WGe [P2$_1$3, cubic], -4.5% uniaxial strain along [111], other dimensions held | GGA-PBEsol | lowest optical phonon at the zone centre (negative if imaginary): 96.77 cm⁻¹
SrAg$_2$Ga [R$\bar{3}$m, rhombohedral], +0.8% uniaxial strain along [1-100] | GGA-PBEsol | lowest optical phonon at the zone centre (negative if imaginary): 46.33 cm⁻¹
CuInOTe [P4/nmm, tetragonal] | SevenNet-l3i5 (machine-learned potential) | lowest optical phonon at the zone centre (negative if imaginary): -36.75 cm⁻¹
Tl2GeS [I-42d] | GGA-PBEsol | lowest optical phonon at the zone centre (negative if imaginary): 24.38 cm⁻¹